Simulation summary

compound; method; imaginary part of the dielectric constant due to interband transitions at 3 eV; imaginary part of the dielectric constant due to interband transitions at 5 eV
L12 Fe3Pt; r2SCAN; 17; 6.2